Computed values

bilayer AgTe was studied in r²SCAN+rVV10, where its interlayer normal stiffness equals 50.5 GPa/nm, its interfacial shear stiffness equals 20.4 GPa/nm and its interlayer distance between facing atomic planes equals 3.03 Å.

2L-SiAs was studied in r²SCAN+rVV10 (remark: this method failed a lab check: normal stiffness), where its interlayer normal stiffness equals 32.8 GPa/nm.